Task: estimate the optB88-vdW result for AgIn2AsTe2 in I-4m2.
Answer: cell volume V 398.3 Å³ and number of formula units Z 2

Task: estimate the DFT (LDA) result for Ca6Ag6SbAsP4 in P-6, hexagonal.
Answer: volume of the unit cell 350.8 Å³, number of atoms in the cell 18 and volume per atom 19.49 Å³

Q: What does MACE-MPA-0 (machine-learned potential) give for Na2PtSe2 (sodium platinum selenide) in Cmc21, orthorhombic?
A: The volume of the conventional unit cell (20 atoms) is 459.6 Å³ and the volume per atom is 22.98 Å³.

Q: What does DFT-r2SCAN give for BaNb3VO6 (barium niobium vanadium oxide) in P4mm, tetragonal?
A: The unit cell volume (11 atoms) is 140.6 Å³.

Q: What does r²SCAN+rVV10 give for Na4Ba3SrTi4Ta4O24 in Cm?
A: The unit-cell volume is 987.2 Å³, the number of formula units Z is 2 and the volume per atom is 12.34 Å³.

Q: What does DFT-r2SCAN give for Sc2FeIr intermetallic in Fm-3m, cubic?
A: The volume of the conventional unit cell (Z = 4) is 266.2 Å³.

Task: estimate the vdW-DF-cx result for Rh3Ge2Sb in P6/mmm, hexagonal.
Answer: volume of the unit cell (6 atoms) 102.3 Å³

Task: estimate the PBE+U result for Mg2MnAs2O8 in P21/c.
Answer: volume of the unit cell (26 atoms) 374.7 Å³

Q: What does DFT-PBEsol give for MoW in P3m1?
A: The unit cell volume is 95.66 Å³ and the number of formula units Z is 3.

Q: What does TPSS give for TiN (titanium nitride) in P-6m2, hexagonal?
A: The volume of the conventional unit cell (Z = 1) is 19.66 Å³ and the volume per atom is 9.828 Å³.

Task: estimate the DFT-HSE06 result for Hf5MoRu4 intermetallic in P4/mmm, tetragonal.
Answer: cell volume 171.0 Å³ and number of formula units Z 1

Q: What does DFT-PBEsol give for GaAlP2 (gallium aluminum phosphide) in P-4m2, tetragonal?
A: The cell volume V (4 atoms) is 81.03 Å³ and the volume per atom is 20.26 Å³.

Task: estimate the PET-MAD-S 1.6 (machine-learned potential) result for CaAl2Po4 in I422, tetragonal.
Answer: unit cell volume 483.4 Å³, number of atoms in the cell 14 and volume per atom 34.53 Å³

Task: estimate the DFT-HSE06 result for MgLa4Ag2Zn in C2/m.
Answer: volume of the unit cell 462.3 Å³ and number of formula units Z 2

Task: estimate the SevenNet-l3i5 (machine-learned potential) result for MgGeO3 ilmenite.
Answer: cell volume V (hexagonal axes, 30 atoms) 302.7 Å³

Task: estimate the PET-OMat-S (machine-learned potential) result for Mo6CoIr intermetallic in Pm-3, cubic.
Answer: unit cell volume (8 atoms) 120.1 Å³